Computed values

Compound & Symmetry & Method & Result \\
\hline
rutile MgF2 & - & GGA-PBEsol & unit cell volume 65.36 Å³; number of atoms in the cell 6 \\
Gd5Pb3 & P63/mcm & r²SCAN & unit cell volume 488.8 Å³; number of atoms in the cell 16 \\
In2TeSe & R3m & PBE+D3(BJ) & unit cell volume (hexagonal axes) 382.6 Å³; number of formula units Z 3; volume per atom 31.89 Å³ \\
BaCaNi2Si2 & P4mm & HSE & conventional cell volume 138.5 Å³; number of atoms in the cell 6 \\
NaSrSb & P63/mmc & PET-MAD-S 1.6 (machine-learned potential) & unit-cell volume (Z = 2) 190.3 Å³; volume per atom 31.71 Å³ \\
TaW2Se4S2 & R3m & r2SCAN+rVV10 & unit-cell volume (hexagonal axes, Z = 3) 545.9 Å³ \\
Sr2Ga3Si4 & Cm & r²SCAN & unit-cell volume (36 atoms) 824.0 Å³ \\
FrLiAg2S2 & C2/m & HSE & unit-cell volume (Z = 2) 408.4 Å³; volume per atom 34.03 Å³ \\